First-principles data

## Ti3PdC2 [P63/mmc]
r2SCAN results
relative spread of the superconducting gap over the Fermi surface (r2SCAN, with any SOC correction): 38 %
clean-limit London penetration depth (r2SCAN, with any spin-orbit correction): 69 nm
coherence length ξ of the defect-free superconductor from r2SCAN, with any correction for spin-orbit interaction: 95 nm
product λ⟨ω²⟩ of EPC constant and mean square phonon frequency in r2SCAN, with any SOC correction: 710 meV²
Allen–Dynes logarithmic average frequency: 21.8 meV